Crystal	Symmetry	Functional	Result
La3NbO4S3	Pna21, orthorhombic	DFT-r2SCAN	m*_DOS (electrons) 14 m₀; NC (300 K) 1.3e+21 per cm³; CB1–CB2 separation 0.00 eV; effective mass of a hole (m*h) 2.6 m₀; valence band DOS mass 3.5 m₀; effective valence band density of states (300 K) 1.6e+20 per cm³
As2CuK5	P63/mmc, hexagonal	r2SCAN+rVV10	m*_DOS (electrons) 0.27 m₀; NC (300 K) 3.5e+18 per cm³; CB1–CB2 separation 0.80 eV; effective mass of a hole (m*h) 3.7 m₀; valence band DOS mass 12 m₀; effective valence band density of states (300 K) 1e+21 per cm³
Cs3HoS6Y2	C2/m, monoclinic	r2SCAN+rVV10	m*_DOS (electrons) 1.2 m₀; NC (300 K) 3.2e+19 per cm³; CB1–CB2 separation 0.58 eV; effective mass of a hole (m*h) 1.0 m₀; valence band DOS mass 1.9 m₀; effective valence band density of states (300 K) 6.8e+19 per cm³
B14Cl2Li10O25	F23, cubic	DFT-r2SCAN	m*_DOS (electrons) 1.7 m₀; NC (300 K) 5.5e+19 per cm³; CB1–CB2 separation 0.83 eV; effective mass of a hole (m*h) 8.5 m₀; valence band DOS mass 18 m₀; effective valence band density of states (300 K) 1.9e+21 per cm³
Cs2HO4V	Cmc21, orthorhombic	DFT-r2SCAN	m*_DOS (electrons) 5.7 m₀; NC (300 K) 3.4e+20 per cm³; CB1–CB2 separation 0.00 eV; effective mass of a hole (m*h) 8.4 m₀; valence band DOS mass 13 m₀; effective valence band density of states (300 K) 1.1e+21 per cm³
Br5Fr4Rb	Immm, orthorhombic	r2SCAN+rVV10	m*_DOS (electrons) 0.34 m₀; NC (300 K) 5e+18 per cm³; CB1–CB2 separation 1.00 eV; effective mass of a hole (m*h) 5.1 m₀; valence band DOS mass 16 m₀; effective valence band density of states (300 K) 1.6e+21 per cm³
K4S4V	P42/nmc, tetragonal	r2SCAN+rVV10	m*_DOS (electrons) 4.3 m₀; NC (300 K) 2.3e+20 per cm³; ΔE to next CB (same spin) 0.00 eV; energy of the opposite-spin conduction band minimum above the CBM 0.77 eV; effective mass of a hole (m*h) 11 m₀; valence band DOS mass 8.9 m₀
InPS4	P-1, triclinic	r2SCAN+rVV10	m*_DOS (electrons) 3.0 m₀; NC (300 K) 1.3e+20 per cm³; CB1–CB2 separation 0.20 eV; effective mass of a hole (m*h) 2.0 m₀; valence band DOS mass 3.2 m₀; effective valence band density of states (300 K) 1.5e+20 per cm³
ClHNPr	P63mc, hexagonal	DFT-r2SCAN	m*_DOS (electrons) 2.2 m₀; NC (300 K) 8.2e+19 per cm³; CB1–CB2 separation 0.00 eV; effective mass of a hole (m*h) 3.2 m₀; valence band DOS mass 8.0 m₀; effective valence band density of states (300 K) 5.6e+20 per cm³
BiO8SbY2	Cmmm, orthorhombic	DFT-r2SCAN	m*_DOS (electrons) 0.35 m₀; NC (300 K) 5.2e+18 per cm³; CB1–CB2 separation 3.88 eV; effective mass of a hole (m*h) 2.3 m₀; valence band DOS mass 2.2 m₀; effective valence band density of states (300 K) 8e+19 per cm³
YNbIr2Sb2	Pmn21	DFT-r2SCAN	m*_DOS (electrons) 1.2 m₀; NC (300 K) 3.5e+19 per cm³; CB1–CB2 separation 0.00 eV; effective mass of a hole (m*h) 0.73 m₀; valence band DOS mass 1.6 m₀; effective valence band density of states (300 K) 5.1e+19 per cm³
Cl8Co2CsRb	P-1, triclinic	r2SCAN+U+rVV10	m*_DOS (electrons) 14 m₀; NC (300 K) 1.3e+21 per cm³; ΔE to next CB (same spin) 0.00 eV; effective mass of a hole (m*h) 8.0 m₀; valence band DOS mass 8.8 m₀; effective valence band density of states (300 K) 6.6e+20 per cm³
Ag2S2SeTe	Cmc21, orthorhombic	r2SCAN+rVV10	m*_DOS (electrons) 2.1 m₀; NC (300 K) 7.4e+19 per cm³; CB1–CB2 separation 0.00 eV; effective mass of a hole (m*h) 1.1 m₀; valence band DOS mass 1.8 m₀; effective valence band density of states (300 K) 6.1e+19 per cm³
BaAgCrTe3	P21/m	r2SCAN+rVV10	m*_DOS (electrons) 1.1 m₀; NC (300 K) 3e+19 per cm³; ΔE to next CB (same spin) 0.26 eV; effective mass of a hole (m*h) 0.45 m₀; valence band DOS mass 0.61 m₀; effective valence band density of states (300 K) 1.2e+19 per cm³
CuCrTaO6	P42nm	r2SCAN+U	m*_DOS (electrons) 0.49 m₀; NC (300 K) 8.6e+18 per cm³; ΔE to next CB (same spin) 0.10 eV; energy of the opposite-spin conduction band minimum above the CBM 1.94 eV; effective mass of a hole (m*h) 2.5 m₀; valence band DOS mass 3.2 m₀
Sr3Ca2Bi4	P21/c	r2SCAN+rVV10	m*_DOS (electrons) 2.6 m₀; NC (300 K) 1.1e+20 per cm³; CB1–CB2 separation 0.00 eV; effective mass of a hole (m*h) 0.59 m₀; valence band DOS mass 1.0 m₀; effective valence band density of states (300 K) 2.5e+19 per cm³
Na2O6PuY	R3, rhombohedral	DFT-r2SCAN	m*_DOS (electrons) 10 m₀; NC (300 K) 8.4e+20 per cm³; ΔE to next CB (same spin) 0.00 eV; effective mass of a hole (m*h) 4.1 m₀; valence band DOS mass 12 m₀; effective valence band density of states (300 K) 1e+21 per cm³
beta-manganese(II) tetraborate	-	r2SCAN+U	m*_DOS (electrons) 21 m₀; NC (300 K) 2.5e+21 per cm³; ΔE to next CB (same spin) 0.00 eV; effective mass of a hole (m*h) 34 m₀; valence band DOS mass 17 m₀; effective valence band density of states (300 K) 1.7e+21 per cm³
La2O5Tc	I4/m, tetragonal	DFT-r2SCAN	m*_DOS (electrons) 11 m₀; NC (300 K) 9.3e+20 per cm³; CB1–CB2 separation 0.40 eV; effective mass of a hole (m*h) 4.3 m₀; valence band DOS mass 15 m₀; effective valence band density of states (300 K) 1.5e+21 per cm³
As6Ba4Cd3Li2	Cmcm, orthorhombic	r2SCAN+rVV10	m*_DOS (electrons) 0.93 m₀; NC (300 K) 2.3e+19 per cm³; CB1–CB2 separation 0.00 eV; effective mass of a hole (m*h) 0.52 m₀; valence band DOS mass 1.1 m₀; effective valence band density of states (300 K) 2.9e+19 per cm³
sulphur dichloride	P212121, orthorhombic	r2SCAN+rVV10	m*_DOS (electrons) 3.2 m₀; NC (300 K) 1.4e+20 per cm³; CB1–CB2 separation 0.00 eV; effective mass of a hole (m*h) 17 m₀; valence band DOS mass 17 m₀; effective valence band density of states (300 K) 1.8e+21 per cm³
CrCsF6Ti	C2, monoclinic	r2SCAN+U	m*_DOS (electrons) 6.2 m₀; NC (300 K) 3.8e+20 per cm³; ΔE to next CB (same spin) 0.07 eV; energy of the opposite-spin conduction band minimum above the CBM 0.70 eV; effective mass of a hole (m*h) 9.9 m₀; valence band DOS mass 10 m₀
C23H22O5	P1, triclinic	r2SCAN+rVV10	m*_DOS (electrons) 8.6 m₀; NC (300 K) 6.3e+20 per cm³; CB1–CB2 separation 0.60 eV; effective mass of a hole (m*h) 7.4 m₀; valence band DOS mass 6.8 m₀; effective valence band density of states (300 K) 4.4e+20 per cm³
Li2BaU2S7	I4/mmm	DFT-r2SCAN	m*_DOS (electrons) 14 m₀; NC (300 K) 1.3e+21 per cm³; ΔE to next CB (same spin) 0.00 eV; valence band DOS mass 34 m₀; effective valence band density of states (300 K) 4.9e+21 per cm³; separation of the two highest valence bands in the VBM spin channel 0.00 eV